Computed values

r²SCAN predicts that orthorhombic Zn3RhGa2 intermetallic [Immm] (remark: without LO-TO splitting) has a top zone-centre optical mode of 293 cm⁻¹.

GGA-PBEsol gives tetragonal TiNbPt6 intermetallic [P4/mmm] (remark: without LO-TO splitting) a top zone-centre optical mode of 243 cm⁻¹.

GGA-PBEsol predicts that CaIrAl4Si2 [P4/mmm] (remark: without LO-TO splitting) has a top zone-centre optical mode of 452 cm⁻¹.

r²SCAN predicts that monoclinic lanthanum hafnium zirconium oxide (La2HfZrO7) [Cm] (under 5 GPa) (remark: without LO-TO splitting) has a top zone-centre optical mode of 667 cm⁻¹.

r2SCAN+U predicts that tetragonal magnesium vanadium oxide (MgV2O4) [I4_1/a] (remark: without LO-TO splitting) has a top zone-centre optical mode of 675 cm⁻¹.

PET-OMat-S (machine-learned potential) predicts that tetragonal LiCdPTe4 [I-4] (uniaxially strained by -0.8% along [110]) (remark: without LO-TO splitting) has a top zone-centre optical mode of 340 cm⁻¹.

r2SCAN+rVV10 predicts that monoclinic In(O2)F4 [C2/m] (remark: has imaginary modes; without LO-TO splitting) has a top zone-centre optical mode of 1794 cm⁻¹.

r²SCAN predicts that rhombohedral magnesium hafnate [R-3] (remark: without LO-TO splitting) has a top zone-centre optical mode of 675 cm⁻¹.